Computed values

Pu2O2S [No. 164]; DFT (r2SCAN) (remark: other calculations of this phase find no net moment); total magnetic moment 10.0 μB per formula unit
L10 FeNi; DFT (LDA); net magnetic moment 2.90 μB/formula unit
ScTiBeSi2 [Cmcm]; DFT (r2SCAN); total magnetic moment 0.00 μB per formula unit
BeRh2O4 [Pnma]; r2SCANh; magnetic moment per formula unit 0.00 μB
WRu [C2/m]; DFT (r2SCAN); total spin moment per formula unit 0.00 μB
CoCu [R-3m]; LAK (remark: other calculations of this phase find no net moment); magnetic moment 1.81 μB per formula unit
RhMnNi2Se8 (rhodium manganese nickel selenide) [No. 12]; r2SCAN+rVV10 (remark: not the ground state); magnetic moment 2.82 μB per formula unit
Sr3(BO3)P [P63/mmc]; r2SCAN+rVV10; total spin moment 0.00 μB/formula unit
Ca2FeNiO6 (calcium iron nickel oxide) [No. 123]; DFT-PBE (remark: another spin order may be lower); magnetic moment 3.59 μB per formula unit
1T-VS2 [No. 164]; hybrid DFT (HSE06); total spin moment 1.00 μB/formula unit
Na3(O2)2 [No. 115]; DFT (r2SCAN); net magnetic moment 1.00 μB/formula unit
AgCoF6 (silver cobalt fluoride) [No. 2]; DFT (r2SCAN); magnetic moment per formula unit 0.00 μB
BaCr2Bi2 intermetallic [No. 139]; r2SCAN+rVV10; total magnetic moment 0.00 μB/formula unit
Pt8Pb intermetallic [No. 139]; DFT (r2SCAN); net magnetic moment 0.00 μB per formula unit
Ni(OH)2 [P-3m1]; r2SCAN+U+rVV10; magnetic moment per formula unit 0.00 μB
K2PdI2Br4 [C2/m]; r2SCAN+rVV10; total moment μ_tot 0.00 μB per formula unit
Gd3ScC (gadolinium scandium carbide) [No. 221]; DFT-PBEsol (remark: another spin order may be lower); net moment 23.02 μB/formula unit
TlZnRhSe3 (thallium zinc rhodium selenide) [No. 160]; DFT (r2SCAN); net moment per formula unit 0.00 μB
YbAuSn intermetallic [No. 187]; r2SCAN+rVV10; magnetic moment 0.00 μB per formula unit
BaCo3O4 [Cmmm]; EV93 (remark: another spin order may be lower); magnetic moment 4.11 μB/formula unit
MgNi2Si [Fm-3m]; DFT-PBEsol; total spin moment 0.00 μB per formula unit
Hf4GaGe (hafnium gallium germanide) [No. 124]; DFT (r2SCAN); total spin moment 0.00 μB/formula unit
ScZnAl [P-62m]; DFT (r2SCAN); magnetic moment 0.00 μB/formula unit
MgCd11Zn4S16 (magnesium cadmium zinc sulfide) [No. 121]; r2SCANh; magnetic moment 0.00 μB/formula unit